DFT results

orthorhombic Y₆Ni₂Pt (Immm, no. 71) by r²SCAN => unit cell volume (36 atoms) 862.6 Å³, volume per atom 23.96 Å³
orthorhombic CsBiTa₂O₇ (Amm2, no. 38) by r²SCAN => unit cell volume (22 atoms) 351.1 Å³
Co2Cu3 (Immm) by GGA-PBEsol => volume of the conventional unit cell 109.3 Å³, number of atoms in the cell 10, volume per atom 10.93 Å³
trigonal AuBiTe₂ (P3m1, no. 156) by PET-OMat-S (machine-learned potential) => volume of the conventional unit cell (Z = 1) 151.4 Å³
cubic Co₂P (Fm3̄m, no. 225) by GGA-PBEsol => unit cell volume 132.2 Å³, number of atoms in the cell 12, volume per atom 11.02 Å³
orthorhombic MgCd₅Se₆ (C222, no. 21) by MACE-MPA-0 (machine-learned potential) => unit cell volume 713.4 Å³, number of formula units Z 2
tetragonal Sr₄PbSe₅ (I4/m, no. 87) by mBEEF => volume of the conventional unit cell 622.0 Å³, number of formula units Z 2
tetragonal Ba₂RuO₅ (I4mm, no. 107) by r²SCAN => unit cell volume 278.9 Å³, number of formula units Z 2, volume per atom 17.43 Å³
cubic ordered Hf₀.₇₅Zr₀.₂₅C (Pm3̄m, no. 221) by GGA-PBE => unit cell volume (8 atoms) 101.8 Å³
hexagonal LiInI₂ (P6₃/mmc, no. 194) by r2SCAN+rVV10 => cell volume V (Z = 2) 264.7 Å³
Ca2SnSiO4I2 (P-1) by r2SCAN+rVV10 => unit cell volume 430.4 Å³, number of formula units Z 2
SO3 (P21/c) by rev-vdW-DF2 => unit cell volume 209.7 Å³, number of formula units Z 4
rhombohedral Y₃RuSb₄ (R3̄m, no. 166) by r2SCAN+rVV10 => unit cell volume (hexagonal axes, Z = 3) 630.5 Å³
orthorhombic ordered MoS₀.₅Se₁.₅ (Pmn2₁, no. 31) by rVV10 => unit cell volume 247.7 Å³, number of atoms in the cell 12
cubic LiTiRhSn (F4̄3m, no. 216) by HSE => cell volume 241.4 Å³, number of atoms in the cell 16
cubic Sc₃Ga (Pm3̄m, no. 221) by PET-OMat-S (machine-learned potential) => cell volume 85.03 Å³, number of atoms in the cell 4